| compound | symmetry | theory | remark | result |
|---|---|---|---|---|
| tetragonal NaPtGe | I-42m | r2SCAN | - | total magnetic moment 0.00 μB per formula unit |
| tetragonal SrFePb2S6 | I-42m | PBEsol | doubtful; another spin order may be lower | magnetic moment per formula unit 3.60 μB |
| rhombohedral Sc16Ge15O50(CO6) | R-3m | r2SCAN | - | magnetic moment 0.00 μB per formula unit |
| Ba2GaFeO4F2 | I4/mmm | r2SCAN | another spin order may be lower | total magnetic moment 5.00 μB/formula unit |
| Sr2ZnO3 | C2/c | r2SCAN | - | net moment 0.00 μB/formula unit |
| NaFe4Sb12 | Im-3 | r2SCAN | - | magnetic moment 0.00 μB/formula unit |
| antiperovskite Mn3GaC | - | PBE | other calculations of this phase find no net moment | magnetic moment 4.09 μB/formula unit |
| cubic Ca2FeCoO6 | Fm-3m | PBEsol | another spin order may be lower | total spin moment 5.33 μB per formula unit |
| monoclinic CoPt2Cu | C2/m | rVV10 | another spin order may be lower | net magnetic moment 2.21 μB per formula unit |
| La2Mn3ZnSn4 | P-4m2 | r2SCAN | not the ground state | total spin moment 11.30 μB/formula unit |
| rhombohedral MgAl2Se4 | R-3m | r2SCAN | - | magnetic moment 0.00 μB/formula unit |
| Y2O2Te | P-3m1 | r²SCAN+rVV10 | - | total magnetic moment per formula unit 0.00 μB |
| LiSCN | Pmn21 | r2SCAN | - | net magnetic moment 0.00 μB/formula unit |
| KFeCl4 | Pm | r²SCAN+U+rVV10 | - | total spin moment 0.00 μB per formula unit |
| orthorhombic K3PtGe4 | Pmmn | r²SCAN+rVV10 | - | total magnetic moment 0.00 μB/formula unit |
| orthorhombic CuCoScF7 | Cmc21 | r²SCAN+U | - | magnetic moment 0.00 μB/formula unit |
| V2C | P-3m1 | PBEsol | - | magnetic moment 0.00 μB/formula unit |
| tetragonal Tl2CuCdF6 | I4/mmm | r²SCAN+U | - | magnetic moment 0.00 μB per formula unit |
| rhombohedral NiPtCl6 | R-3 | BLYP | other calculations of this phase find no net moment | net magnetic moment 1.97 μB per formula unit |
| Al2SiO2N2 | P21/m | PBE | - | magnetic moment 0.00 μB/formula unit |
| rocksalt strontia | Fm-3m | HSE06 | - | total magnetic moment 0.00 μB/formula unit |
| cubic Co4Al3Fe | Im-3m | PW91 | - | magnetic moment per formula unit 5.00 μB |
| Rb4VF6 | R-3c | r²SCAN+U | - | net magnetic moment 0.00 μB per formula unit |
| orthorhombic MnAg3Pt5 | Imm2 | r2SCAN | another spin order may be lower | magnetic moment 4.98 μB/formula unit |
| orthorhombic ReFeB2 | Amm2 | LDA | another spin order may be lower | total magnetic moment 1.39 μB/formula unit |
| tetragonal Ti2FeIr2PdAl2 | P-4m2 | PBEsol+SOC | another spin order may be lower | net moment per formula unit 0.59 μB |
| RbAg2Te2 | I4/mmm | r²SCAN+rVV10 | - | magnetic moment 0.00 μB per formula unit |
| monoclinic Bi4Ti12N9 | C2/m | r2SCAN | - | magnetic moment 0.00 μB/formula unit |
| orthorhombic ZnHfMoO6 | Pnc2 | r2SCAN | - | magnetic moment 0.00 μB/formula unit |
| hexagonal Sc3AlB8 | P6/mmm | r2SCAN | - | total magnetic moment 0.00 μB per formula unit |
| monoclinic Y3CI3 | P21/m | r²SCAN+rVV10 | - | magnetic moment 0.00 μB/formula unit |
| orthorhombic Cs10AsPS8Cl4 | Imm2 | HSEsol | - | magnetic moment per formula unit 0.00 μB |